{"compound": "SnS", "space_group": "P-6m2", "method": "GGA-PBEsol", "conventional cell volume [Å³]": 46.30, "number of atoms in the cell": 2, "volume per atom [Å³]": 23.15}
{"compound": "CuPdSr3", "space_group": "P2_1/m", "method": "r2SCAN+rVV10", "cell volume V [Å³]": 326.4, "number of formula units Z": 2}
{"compound": "Ga4B3N6P", "space_group": "R3m", "method": "PET-OMat-S (machine-learned potential)", "unit cell volume (hexagonal axes, Z = 3) [Å³]": 424.6}
{"compound": "AlBiS3", "space_group": "P2_1/m", "method": "PET-OMAD-S (machine-learned potential)", "cell volume V (Z = 2) [Å³]": 229.1}
{"compound": "NbCrMnO6", "space_group": "P4_2nm", "method": "r2SCAN+U", "cell volume (18 atoms) [Å³]": 185.9}
{"compound": "3C-SiC", "space_group": "F-43m", "method": "r2SCAN+D4", "volume of the conventional unit cell (8 atoms) [Å³]": 82.01}
{"compound": "K3TaNb2O9", "space_group": "P4/mmm", "method": "PET-OMat-S (machine-learned potential)", "unit cell volume [Å³]": 198.7, "number of formula units Z": 1}
{"compound": "ZnMgSi", "space_group": "F-43m", "method": "r2SCAN+rVV10", "unit cell volume [Å³]": 209.4, "number of formula units Z": 4}
{"compound": "B3 magnesium selenide", "method": "MACE-MPA-0+D3(BJ) (machine-learned potential)", "unit-cell volume (8 atoms) [Å³]": 208.8}
{"compound": "Al2Ta", "space_group": "Cmcm", "method": "GGA-PBEsol", "cell volume V (Z = 4) [Å³]": 192.7}
{"compound": "Sc2Cu2Sr3O5Te2", "space_group": "I4/mmm", "method": "r²SCAN", "conventional cell volume [Å³]": 484.4, "number of atoms in the cell": 28}
{"compound": "AuSiAs", "space_group": "F-43m", "method": "GGA-PBEsol", "conventional cell volume [Å³]": 234.5, "number of atoms in the cell": 12}
{"compound": "magnesium aluminate", "space_group": "Imma", "method": "SevenNet-0+D3(BJ) (machine-learned potential)", "unit-cell volume (28 atoms) [Å³]": 262.6}
{"compound": "Cd2ZnSb2", "space_group": "P3m1", "method": "SCAN+rVV10", "volume of the conventional unit cell (5 atoms) [Å³]": 124.3}
{"compound": "CaZnP", "space_group": "C2/m", "method": "PET-OMat-S (machine-learned potential)", "unit cell volume [Å³]": 258.3, "number of atoms in the cell": 12}
{"compound": "Y4PO4Cl", "space_group": "C2/m", "method": "SevenNet-l3i5 (machine-learned potential)", "unit-cell volume (20 atoms) [Å³]": 350.9}
{"compound": "Al5Ni", "space_group": "C2/m", "method": "HSE", "volume of the unit cell [Å³]": 176.6, "number of formula units Z": 2}
{"compound": "Hf4S", "space_group": "P2/c", "method": "r²SCAN", "cell volume V (Z = 2) [Å³]": 210.8}
{"compound": "ZnMnS2", "space_group": "Cm", "method": "GGA-PBEsol", "cell volume (8 atoms) [Å³]": 156.4}
{"compound": "AlIn2Ir3", "space_group": "P4/mmm", "method": "GGA-PBEsol", "unit cell volume (Z = 1) [Å³]": 92.96, "volume per atom [Å³]": 15.49}
{"compound": "AlZr4C2Sb", "space_group": "P-6m2", "method": "r²SCAN", "unit cell volume (8 atoms) [Å³]": 141.5}
{"compound": "Sr2SnZrO6", "space_group": "Fm-3m", "method": "r²SCAN", "cell volume (Z = 4) [Å³]": 554.2, "volume per atom [Å³]": 13.86}
{"compound": "SnPd3Mg2", "space_group": "P-3m1", "method": "OFR2", "unit cell volume (6 atoms) [Å³]": 96.74}
{"compound": "AlLaSr2O5", "space_group": "C2", "method": "HSE", "cell volume (Z = 4) [Å³]": 510.8}